Simulation summary

cubic Pt₄Si₃Ge₅ in P-43m, cubic | HSE06 | theoretical VBM–CBM gap: 0.0 eV
tetragonal Hf₂Ru in P4/mmm, tetragonal, fixed Ta₂Ru cell | SevenNet-l3i5 (machine-learned potential) | lowest q = 0 optical phonon frequency ν_opt (minus sign if imaginary): 51.73 1/cm
BaCaCr2O8 in P-3m1, (0001) surface, ending in half a plane of Ba over O | r2SCAN | outward displacement of the outermost Ba atoms relative to the slab centre: -0.33 Å
trigonal In₃GaAl₂N₆ in P3m1, trigonal, +2.4% (0001) biaxial strain | rev-vdW-DF2 | strain energy: 13.41 meV per atom | average of the two in-plane principal stresses (tension taken as positive): 6.374 GPa
AuSn3As2 in Immm | r2SCAN (remark: metallic, and in good metals electrons carry most of the heat) | K/μ: 2.55 | longitudinal sound velocity: 3.62 km s⁻¹ | S-wave velocity VS: 1.84 km s⁻¹ | Debye-averaged speed of sound: 2.06 km s⁻¹ | ΘD: 214 K | κL,min: 0.49 W m⁻¹ K⁻¹
BaCa11 in P6/mmm | r2SCAN | enthalpy of formation: 0.0 eV/atom
tetragonal BaTiRuP₂ in I-4m2, tetragonal | r2SCAN | free-carrier plasma energy without interband screening: 3.60 eV | minimum principal-axis bare plasma energy ħω_p,min: 1.76 eV | position of the lowest plasmon resonance: 12.78 eV | solar absorptance αs (opaque): 55 % | T_vis of a 10 nm film: 39 % | width of the photon-energy range with hyperbolic dispersion: 0.12 eV
orthorhombic Ta₇Nb₅ in Immm, orthorhombic | r2SCAN | R(450 nm): 47 % | R(550 nm): 42 % | R(633 nm): 49 % | R(650 nm): 54 %
D022 tantalum trialuminide in I4/mmm, tetragonal, substitutional Hg impurity at the Al site (HgAl) (site 1 of 2), sublattice concentration 1/27 | r2SCAN | unit-cell edge length a: 3.854 Å | lattice parameter c: 8.536 Å | average of the 12 shortest interatomic distances from the doping site: 2.861 Å | volume change per atom: 1.310 %
stannite-type Cu₂HgGeS₄, +1.12% [001]/[110] shear strain | PBEsol | lowest q = 0 optical phonon frequency ν_opt (minus sign if imaginary): 44.65 1/cm
Sc8PTe4S3 in R-3m | r2SCAN | interband ε2 at 0.5 eV: 62 | interband ε2 at 0.75 eV: 24 | interband ε2 at 1 eV: 8.4 | interband ε2 at 1.25 eV: 7.0 | interband ε2 at 1.5 eV: 8.2 | interband ε2 at 2 eV: 14
(001)-oriented triclinic copper(II) tantalate surface in P-1, triclinic, 5.9-Å-thick slab | r²SCAN+D3(BJ)-ATM (remark: not the ground state) | largest on-site spin moment: 0.709 μ_B